First-principles data

monoclinic strontium rhodium phosphide Sr3Rh3P (space group C2/m) by r²SCAN → absorption of a small sphere in water (400 to 700 nm) 17 μm²/μm³, absorption of a small sphere in water (700 to 1350 nm) 6.4 μm²/μm³
tetragonal barium vanadium phosphide BaVP (space group P4/nmm) by r2SCAN+rVV10 → absorption of a small sphere in water (400 to 700 nm) 20 μm²/μm³, absorption of a small sphere in water (700 to 1350 nm) 8.3 μm²/μm³
orthorhombic barium platinum germanide BaPtGe2 (space group Cmcm) by r²SCAN → absorption of a small sphere in water (400 to 700 nm) 20 μm²/μm³, absorption of a small sphere in water (700 to 1350 nm) 8.3 μm²/μm³
orthorhombic intermetallic Zr3Co2Ru (space group Cmmm) by r²SCAN → absorption of a small sphere in water (400 to 700 nm) 10 μm²/μm³, absorption of a small sphere in water (700 to 1350 nm) 6.1 μm²/μm³